Calculated properties

NaSr$_3$RhO$_6$ (sodium strontium rhodium oxide) (R-3c)
functional: r²SCAN
total magnetic moment per atom: 0.18 μB per atom

V-W-Fe compound V$_6$WFe$_5$ (Immm)
functional: r²SCAN
total magnetic moment per atom: 0.31 μB per atom

LiCuO$_2$ (lithium copper oxide) (R-3m)
functional: r2SCAN+U
total magnetic moment per atom: 0.00 μB per atom

CrPt5P (P4/mmm)
functional: PBEsol
total magnetic moment per atom: 0.46 μB per atom

TiRhAs (titanium rhodium arsenide) (Pnma)
functional: r²SCAN
total magnetic moment per atom: 0.00 μB per atom

V-Fe-Al compound VFe$_4$Al$_3$ (P4/mmm)
functional: r²SCAN
total magnetic moment per atom: 0.00 μB per atom

infinite-layer LaNiO$_2$
functional: r²SCAN
total magnetic moment per atom: 0.00 μB per atom

Ba$_3$VTe$_5$ (barium vanadium telluride) (P6$_3$/mcm)
functional: r²SCAN
remark: the magnetic order is undecided
total magnetic moment per atom: 0.25 μB per atom

BaCd2Zn2Se5 (P-4m2)
functional: r2SCAN+rVV10
total magnetic moment per atom: 0.00 μB per atom

Fe-Pt-Al compound FePt$_3$Al (C2/c)
functional: r²SCAN
total magnetic moment per atom: 0.77 μB per atom

CdZnO$_2$ (cadmium zinc oxide) (Pmc2$_1$)
functional: HSE06
total magnetic moment per atom: 0.00 μB per atom

RaCrS2 (P4/nmm)
functional: PBEsol
total magnetic moment per atom: 0.99 μB per atom

Li$_4$Ni$_3$Fe$_3$Sn$_2$O$_{16}$ (Cm)
functional: r2SCAN+U
total magnetic moment per atom: 0.43 μB per atom

HoPd2Al3 (P6/mmm, no. 191)
functional: r²SCAN
remark: 4f moments left out
total magnetic moment per atom: 0.00 μB per atom

ScSbO$_4$ (P2/c)
functional: r2SCAN+rVV10
total magnetic moment per atom: 0.00 μB per atom

Fe$_5$RuBe$_4$Si$_6$ (iron ruthenium beryllium silicide) (I4/mmm)
functional: r²SCAN
total magnetic moment per atom: 0.00 μB per atom